r2SCAN+rVV10 run on TlPS3 in No. 71 finished: unit cell volume (20 atoms) = 484.6 Å³
Stillinger-Weber (force field) run on Zn6S3SeTe2 in No. 156 finished: unit cell volume = 279.4 Å³, number of formula units Z = 1
DFT (PBEsol) run on Sn3SiGe4 in No. 156 finished: volume of the unit cell = 213.4 Å³, number of formula units Z = 1, volume per atom = 26.67 Å³
r2SCAN meta-GGA run on La2Pd3Ga4Ge in No. 115 finished: volume of the conventional unit cell = 197.7 Å³, number of formula units Z = 1
r2SCAN+rVV10 run on Mg2CdTe3 in No. 136 finished: unit cell volume (24 atoms) = 847.7 Å³, volume per atom = 35.32 Å³
r2SCAN meta-GGA run on YCo in No. 221 finished: unit cell volume (2 atoms) = 38.98 Å³
DFT-LDA run on K2AuP in No. 63 finished: unit-cell volume = 411.8 Å³, number of atoms in the cell = 16, volume per atom = 25.74 Å³
DFT (PBEsol) run on ZnGa2S4 in No. 40 finished: unit cell volume = 578.7 Å³, number of atoms in the cell = 28
r2SCAN meta-GGA run on YRhIr2B2 in No. 65 finished: unit cell volume = 159.2 Å³, number of atoms in the cell = 12
MACE-MPA-0 (machine-learned potential) run on Ta2Mn2Cr3Ru in No. 47 finished: cell volume = 113.2 Å³, number of formula units Z = 1
DFT (PBEsol) run on Mg2Zn3Se3TeS in No. 8 finished: volume of the unit cell = 483.2 Å³, number of atoms in the cell = 20
PET-OMAD-S+D3(BJ) (machine-learned potential) run on HfSSe in P3m1 finished: volume of the conventional unit cell (3 atoms) = 64.20 Å³
MACE-MPA-0 (machine-learned potential) run on Sr2RuNbO6 in No. 87 finished: unit-cell volume (20 atoms) = 261.4 Å³
r2SCAN meta-GGA run on ScNi4Sn in No. 216 finished: conventional cell volume (24 atoms) = 319.2 Å³
PBEsol+D3(BJ) run on AuAlTeSe in Pmm2 finished: cell volume V = 89.14 Å³, number of atoms in the cell = 4
MEAM (force field) run on face-centered cubic Ti finished: volume of the conventional unit cell = 70.60 Å³, number of atoms in the cell = 4
r2SCAN meta-GGA run on Zr3CN2 in No. 71 finished: cell volume = 148.8 Å³, number of atoms in the cell = 12
r2SCAN meta-GGA run on La6Ni2Cu in Immm finished: conventional cell volume (Z = 4) = 1007 Å³
DFT (PBEsol) run on YNi3Zn2 in P6/mmm finished: unit cell volume (Z = 1) = 84.86 Å³
DFT (PBEsol) run on rock-salt ScN finished: volume of the conventional unit cell = 89.47 Å³, number of atoms in the cell = 8
r2SCAN+U run on Ce3TaO6Br3 in No. 176 finished: cell volume V = 436.0 Å³, number of formula units Z = 2
r2SCAN meta-GGA run on Sr3Tl5 in Cmcm finished: cell volume V (32 atoms) = 1035 Å³
EAM (force field) run on Heusler ZrCu2Al in No. 225 finished: unit cell volume = 243.7 Å³, number of atoms in the cell = 16
HSE06 hybrid DFT run on Cd2HgZnS4 in No. 25 finished: volume of the unit cell = 192.7 Å³, number of formula units Z = 1